Crystal; Space group; Theory; Result
NaAlSe2; P-3m1; MS2; "unit-cell volume 83.41 Å³; number of formula units Z 1; volume per atom 20.85 Å³"
Rb₂PbO₃; Cmc2₁; HSE06+D3; "unit-cell volume (Z = 4) 467.5 Å³; volume per atom 19.48 Å³"
Ga₄Al₂NSb₅; Pm; MACE-MPA-0 (machine-learned potential); "unit-cell volume 319.7 Å³; number of atoms in the cell 12; volume per atom 26.64 Å³"
verbeekite (PdSe₂); -; r²SCAN+rVV10; "unit-cell volume 245.0 Å³; number of formula units Z 4"
CdI2-type ZrTe₂; -; r²SCAN+D4; "unit-cell volume (Z = 1) 94.62 Å³; volume per atom 31.54 Å³"
Ge₃C; P2₁/m; PET-OMAD-S (machine-learned potential); "unit-cell volume 137.8 Å³; number of formula units Z 2; volume per atom 17.22 Å³"
CaPd₄Sn₂; I4/mcm; DFT (r2SCAN); "unit-cell volume (28 atoms) 548.0 Å³; volume per atom 19.57 Å³"
double perovskite Sr₂NiUO₆; -; HSEsol; unit-cell volume (Z = 2) 262.8 Å³